Computed values

formula; space group; functional; result
SrPdAl3; I4mm; r2SCAN meta-GGA; mean interband ε2 from 800 to 2500 nm 34
La3Cu4Ga4; Immm; r2SCAN meta-GGA; "electrons per atom (filled shells, Ga 4s) 1.2; band centre from the Fermi level (filled shells, Ga 4s) -6.29 eV; electrons per atom (filled shells, Ga 4p) 2.5; band centre from the Fermi level (filled shells, Ga 4p) -1.99 eV"